DFT results

formula; space group; method; remark; result
Au2PtMg3Sc3; P-62m; r2SCAN; -; "unit cell volume 177.8 Å³; number of atoms in the cell 9; volume per atom 19.75 Å³"
AcTeBr; P2_1/c; r2SCAN; -; "unit cell volume (12 atoms) 490.2 Å³; volume per atom 40.85 Å³"
Sn2NiCu3Au2; Amm2; MACE-MPA-0 (machine-learned potential); -; unit cell volume (Z = 2) 257.7 Å³
Rb2Mo3O12Se; P6_3; r2SCAN; -; unit cell volume (36 atoms) 557.6 Å³
Hf2PdSb3; P-4m2; PBEsol; -; unit cell volume (Z = 1) 129.0 Å³
In3AlP3Bi; R3m; PBEsol; -; "unit cell volume (hexagonal axes) 640.4 Å³; number of atoms in the cell 24"
Pb6BeI14; R3; r²SCAN+rVV10; -; "unit cell volume (hexagonal axes) 2671 Å³; number of atoms in the cell 63"
SrCa2Mg2Ga2; R-3m; r2SCAN; -; unit cell volume (hexagonal axes, 21 atoms) 596.1 Å³
SrCaSn2O6; Pmc21; HSE06; -; "unit cell volume 255.8 Å³; number of atoms in the cell 20"
Re2S2TeSe; Imm2; HISS; -; "unit cell volume 474.1 Å³; number of formula units Z 4; volume per atom 19.75 Å³"
Y2BaSi2S8; Cc; r2SCAN; -; "unit cell volume 1241 Å³; number of atoms in the cell 52"
ordered Pd2Ge0.5Si0.5; Pmn2_1; SevenNet-0 (machine-learned potential); -; "unit cell volume (12 atoms) 180.6 Å³; volume per atom 15.05 Å³"
Mo3W; Fm-3m; MS-PBEl; -; "unit cell volume 250.0 Å³; number of formula units Z 4; volume per atom 15.63 Å³"
ZnBaSb2; Pnma; r²SCAN+rVV10; -; unit cell volume (Z = 4) 480.5 Å³
wurtzite AlN; P63mc; PBE; -; "unit cell volume 42.57 Å³; number of atoms in the cell 4"
Ba2GeS2Se2; P2_1/m; PBEsol; -; unit cell volume (14 atoms) 395.3 Å³
In2Al2N3P; P3m1; r2SCAN; -; "unit cell volume 118.6 Å³; number of formula units Z 1"
SnBeCs2Se4; Fddd; r²SCAN+rVV10; -; "unit cell volume 2129 Å³; number of atoms in the cell 64; volume per atom 33.26 Å³"
SnY6SiC2; Fm-3m; r2SCAN; -; "unit cell volume 909.3 Å³; number of formula units Z 4"
ordered Sn0.6Si0.1Ge0.3; Pm; PET-OMat-S (machine-learned potential); -; unit cell volume (20 atoms) 618.4 Å³
ZrCuRbSe3; Cmcm; r2SCAN; -; "unit cell volume 613.4 Å³; number of formula units Z 4"
Cd3Zn2Te5; R3m; HSE06; -; "unit cell volume (hexagonal axes) 983.0 Å³; number of formula units Z 3"
scheelite-type RbTcO4; I41/a; r2SCAN; -; unit cell volume (24 atoms) 448.3 Å³
Ag2Hf; P4/nmm; HISS; -; "unit cell volume (Z = 2) 116.1 Å³; volume per atom 19.35 Å³"
HfLaKO4; P4/nmm; MACE-MPA-0 (machine-learned potential); -; "unit cell volume 226.3 Å³; number of atoms in the cell 14"
Ga2ZnRu4Sc; P4/mmm; r2SCAN; -; "unit cell volume 113.3 Å³; number of formula units Z 1"
Bi2Rh6Cs3As4; I4/mmm; r2SCAN; -; unit cell volume (Z = 2) 774.0 Å³
Cu2LiF6; P321; PBEsol; doubtful: two programs disagree under PBEsol; "unit cell volume 94.00 Å³; number of formula units Z 1; volume per atom 10.44 Å³"
NdSBr; P2_1/c; PBE; -; "unit cell volume 349.9 Å³; number of atoms in the cell 12"
In3GaPAs3; Cm; PBEsol; -; unit cell volume (16 atoms) 416.7 Å³
Cd5SSeTe3; Cm; r2SCAN; -; "unit cell volume 634.1 Å³; number of formula units Z 2"
InSn2Te3; P-3m1; PBEsol; -; "unit cell volume 182.3 Å³; number of atoms in the cell 6"